Simulation summary

Ba₄GeAs₄ [P4₂/nmc, #137] by r²SCAN+rVV10 -> second-order elastic constant C11 64.3 GPa, second-order elastic constant C12 36.3 GPa, second-order elastic constant C13 20.1 GPa, second-order elastic constant C33 78.2 GPa, second-order elastic constant C44 16.5 GPa, second-order elastic constant C66 34.3 GPa
Cu₅Pt₆Fe [Immm, #71] by r²SCAN -> second-order elastic constant C44 100 GPa, second-order elastic constant C55 106 GPa, second-order elastic constant C66 100 GPa
K2In2B2P4O16(OH)2 [P-1] by r²SCAN -> second-order elastic constant C24 -3.2 GPa, second-order elastic constant C25 4.7 GPa, second-order elastic constant C26 -4.0 GPa, second-order elastic constant C34 -16.8 GPa, second-order elastic constant C35 8.0 GPa, second-order elastic constant C36 -11.9 GPa
gadolinium orthotantalate [P2/c, #13] by r²SCAN -> second-order elastic constant C44 67.6 GPa, second-order elastic constant C55 74.5 GPa, second-order elastic constant C66 72.8 GPa, second-order elastic constant C15 18.0 GPa, second-order elastic constant C25 -10.6 GPa, second-order elastic constant C35 11.9 GPa